Calculated properties

With DFT-r2SCAN, we obtain for LaF3 (space group P-3c1) a lanthanum phonon band centre of 140 cm-1 and a fluorine phonon band centre of 261 cm-1.
Calculations on rhombohedral Ra6YAc(BO3)6 (space group R-3) with PBE0 yield a mean atomic volume of 16 Å³/atom.
With DFT-HSE06, we obtain for triclinic C14H8N2O6U (space group P-1) a calculated monolayer bandgap E_g of 3.03 eV.
Calculations on a film of NbC(100) on Tb(0001) with r2SCAN+rVV10 yield a separation work of 2.91 J m⁻², a shortest nearest-neighbour distance across the interface of 2.44 angstrom and a contact potential of 0.346 eV.
With DFT (LDA), we obtain for the (100) surface of Sr2Cu2ZnO2Se2 (space group I4/mmm) (6.0 Å film) (remark: doubtful: it includes the strain energy of another functional's geometry) a specific surface energy of 1.2 J m⁻².
Calculations on I-42m Zr3GeO8(001) on Fm-3m TaC(100) with r2SCAN+rVV10 (remark: an idealized interface; this method failed its lab check) yield an inverse interface capacitance 1/C_i (ions frozen) of -0.7 m²/F and an extra SiO₂-equivalent thickness with electronic screening only of -0.2 angstrom.
With DFT-r2SCAN, we obtain for Sr2RuRh3Si4 (space group P-4m2) an EFG tensor eigenvalue V_zz for Sr of -6.22 ×10²¹ V/m², a quadrupole asymmetry parameter for strontium of 0.08, a Sr quadrupolar coupling magnitude of 45.8 MHz, a highest Sr NQR frequency of 7.64 MHz, an EFG tensor eigenvalue V_zz for Ru of 3.91 ×10²¹ V/m² and a quadrupole asymmetry parameter for ruthenium of 0.00.
With DFT-r2SCAN, we obtain for cubic Sc6Al2O (space group Fm-3m) a formation energy from the elements of -1.0 eV per atom.